rVV10 run on AlBr2I in P-1 finished: mean atomic volume = 36.5 Å³ per atom
EAM (force field) run on Cu3Ag in #187 finished: elastic modulus C44 = 21.43 GPa, Poisson's ratio (Hill) = 0.405, polycrystalline longitudinal elastic wave velocity vl = 4.000 km/s, speed of sound (shear waves, polycrystal) = 1.597 km/s, Debye temperature (elastic) = 225.7 K
r2SCAN meta-GGA run on zinc-blende gallium antimonide, missing Sb atom (remark: v_Sb(-1) can rearrange into a lower defect; v_Sb can rearrange into a lower defect) finished: metastable ε(0/-1) − Ev = 0.12 eV
r2SCAN+D3(BJ) run on C4H16Cl4FeN2 in #14 (remark: without LO-TO splitting) finished: ω_max(Γ) = 3375 cm-1
r2SCAN meta-GGA run on LiLaGeO4 in #60 finished: mean atomic volume = 12.3 Å³ per atom
r2SCAN meta-GGA run on chromium(III) selenide (Cr2Se3) in #167 finished: E_hull = 17 meV atom⁻¹, cohesive energy = 3.73 eV/atom, volumetric mass density = 5.65 g cm⁻³; vs measured: Cr2Se3 (M (monoclinic, I2/m), C2/m): density 5.8 g/cm³; Cr2Se3 (phase not stated): cohesive energy 3.47 eV per atom (heats of formation)
HSEsol+SOC run on Hf2V3Pt in #166 finished: density of states within about 0.2 eV of the Fermi energy = 0.617 states/eV per atom
r2SCAN meta-GGA run on Sr2O(CN2) in #166, 300 K finished: κL = 4.5 W m-1 K-1, κL (isotopically pure) = 4.5 W m-1 K-1, phonon thermal conductivity κph in grains of size 100 nm = 3.4 W m-1 K-1, phonon thermal diffusivity = 2.4 mm²/s, CV/V = 1.88 MJ/(m³ K), heat-capacity-weighted anharmonic phonon linewidth as a percentage of frequency = 3.8
DFT-LDA run on Ti2Te3 in #148, +3% biaxial strain parallel to (10-10) finished: density of states within about 0.2 eV of the Fermi energy = 0.842 states/eV per atom
HSE06 hybrid DFT run on Ag2Mg2AsO6 in #12 finished: calculated band gap in one spin channel = 3.44 eV
r2SCAN+rVV10 run on Na2TlScI6 in #146 finished: average atomic basin volume of sodium from Bader analysis = 10.1 Å3, average atomic basin volume of thallium from Bader analysis = 33.1 Å3, average atomic basin volume of scandium from Bader analysis = 11.5 Å3, average atomic basin volume of iodine from Bader analysis = 52.4 Å3
r2SCAN meta-GGA run on ScHfCoCu in #216 finished: Fermi-level DOS including spin-orbit effects = 0.52 per eV per atom, cohesive energy with SOC = 4.89 eV/atom